Formula & Space group & Case & Theory & Remark & Result \\
\hline
Cd2 Se2 Te1 Zn1 & P3m1 & - & PET-MAD-S 1.6 (machine-learned potential) & - & lowest Γ-point phonon frequency excluding acoustic modes (imaginary reported as negative) 32.26 cm⁻¹; lattice thermal conductivity (κ$_{xx}$ + κ$_{yy}$ + κ$_{zz}$)/3 at room temperature 6.665 W m⁻¹ K⁻¹; κ$_{L}$ perpendicular to c at room temperature 7.109 W m⁻¹ K⁻¹; c-axis lattice thermal conductivity at room temperature 5.778 W m⁻¹ K⁻¹; isotopically pure lattice thermal conductivity κ$_{pure}$ at room temperature, averaged over x, y and z 6.804 W m⁻¹ K⁻¹ \\
S1 Sc2 & P$\bar{3}$m1 & uniaxial strain ∥ [1$\bar{1}$00]: +1.2% & PBEsol & - & lowest Γ-point phonon frequency excluding acoustic modes (imaginary reported as negative) 179.5 cm⁻¹ \\
Al3 Cu2 Ta1 & P4mm & - & PBEsol & - & lowest Γ-point phonon frequency excluding acoustic modes (imaginary reported as negative) 61.64 cm⁻¹ \\
antiperovskite Sr3SnO & Pm-3m & - & PBEsol+D3 & - & lowest Γ-point phonon frequency excluding acoustic modes (imaginary reported as negative) 88.38 cm⁻¹ \\
Hf1 Re1 Ti2 & Immm & - & MACE-MPA-0 (machine-learned potential) & - & lowest Γ-point phonon frequency excluding acoustic modes (imaginary reported as negative) 110.6 cm⁻¹ \\
gray arsenic & - & uniaxial strain ∥ [1$\bar{1}$00]: -2% & PET-OMAD-S+D3(BJ) (machine-learned potential) & doubtful: it relaxed to a cell whose proportions differ from the given one's by over 8% & lowest Γ-point phonon frequency excluding acoustic modes (imaginary reported as negative) 138.3 cm⁻¹ \\
Ag2 K2 S4 Th1 & C2/m & +1.6% strain along [100], no Poisson relaxation & SevenNet-0 (machine-learned potential) & - & lowest Γ-point phonon frequency excluding acoustic modes (imaginary reported as negative) 47.01 cm⁻¹ \\
La1 Mn2 P4 Ru2 Y1 & C222 & - & r2SCAN & - & lowest Γ-point phonon frequency excluding acoustic modes (imaginary reported as negative) 101.2 cm⁻¹ \\
Ge1 O6 Pb1 Sc2 & R3 & - & r2SCAN & - & lowest Γ-point phonon frequency excluding acoustic modes (imaginary reported as negative) 76.73 cm⁻¹ \\
K1 La1 O6 Ti2 & Imm2 & - & r2SCAN+D3(BJ) & - & lowest Γ-point phonon frequency excluding acoustic modes (imaginary reported as negative) -71.71 cm⁻¹; mean high-frequency relative permittivity 5.915; polarization-averaged long-wavelength refractive index 2.432 \\
Se4 Si3 & Pbam & +1.6% strain along [010], no Poisson relaxation & r2SCAN & doubtful: a control may not isolate what it is meant to, or may not be quite as described & lowest Γ-point phonon frequency excluding acoustic modes (imaginary reported as negative) 30.66 cm⁻¹ \\
Ba3Y & P-6m2 & - & HSE06 & - & lowest Γ-point phonon frequency excluding acoustic modes (imaginary reported as negative) 20.38 cm⁻¹ \\
B1 Co3 Zr1 & Pm$\bar{3}$m & at the lattice parameters of ZrRh$_{3}$B & GAM & - & lowest Γ-point phonon frequency excluding acoustic modes (imaginary reported as negative) 99.43 cm⁻¹ \\
Al1 Mo1 Sb1 & I4mm & - & PBEsol & - & lowest Γ-point phonon frequency excluding acoustic modes (imaginary reported as negative) 184.9 cm⁻¹ \\
GaCl (gallium(I) chloride) & Cmcm & uniaxial strain ∥ [001]: +1.6% & LDA & doubtful: it relaxed to a cell whose proportions differ from the given one's by over 8% & lowest Γ-point phonon frequency excluding acoustic modes (imaginary reported as negative) 52.14 cm⁻¹ \\
Al3 As3 Bi2 In2 & Imm2 & - & PET-MAD-S 1.6 (machine-learned potential) & - & lowest Γ-point phonon frequency excluding acoustic modes (imaginary reported as negative) 30.62 cm⁻¹ \\
Hf1 Se2 Te2 Ti1 & Pm & - & r2SCAN+D3(BJ) & - & lowest Γ-point phonon frequency excluding acoustic modes (imaginary reported as negative) 75.23 cm⁻¹ \\
SrMgScPt2 & I-4m2 & on the lattice of SrMgTiPt2 & r2SCAN & - & lowest Γ-point phonon frequency excluding acoustic modes (imaginary reported as negative) 93.71 cm⁻¹ \\
Mo2C & P-3m1 & - & HSE06 & - & lowest Γ-point phonon frequency excluding acoustic modes (imaginary reported as negative) 203.3 cm⁻¹ \\
Bi4 Cl1 I3 S4 & Cm & at the lattice parameters of Bi$_{4}$Se$_{4}$I$_{3}$Cl & rVV10 & - & lowest Γ-point phonon frequency excluding acoustic modes (imaginary reported as negative) 14.54 cm⁻¹ \\
Ge1 P4 Sn1 Zn2 & I$\bar{4}$ & - & r2SCAN & - & lowest Γ-point phonon frequency excluding acoustic modes (imaginary reported as negative) 93.17 cm⁻¹; mean high-frequency relative permittivity 10.57; polarization-averaged long-wavelength refractive index 3.251 \\
Hf1 K2 O6 Te1 & Fm$\bar{3}$m & uniaxial strain ∥ [001]: -1.2% & r2SCAN & - & lowest Γ-point phonon frequency excluding acoustic modes (imaginary reported as negative) 137.3 cm⁻¹; mean high-frequency relative permittivity 3.839; polarization-averaged long-wavelength refractive index 1.959; optical anisotropy Δn (n$_{e}$ − n$_{o}$) -0.005 \\
Co4 Ir3 Ni1 & C222 & - & PBEsol & - & lowest Γ-point phonon frequency excluding acoustic modes (imaginary reported as negative) 98.45 cm⁻¹ \\
Hg2 Se4 Si1 & I$\bar{4}$2m & - & MACE-MPA-0 (machine-learned potential) & - & lowest Γ-point phonon frequency excluding acoustic modes (imaginary reported as negative) 17.56 cm⁻¹ \\